Computed values

| Formula | Space group | Functional | Density of states at the Fermi level [per eV per atom] |
|---|---|---|---|
| NbInS2 | P-6m2, no. 187 | DFT (r2SCAN) | 0.38 |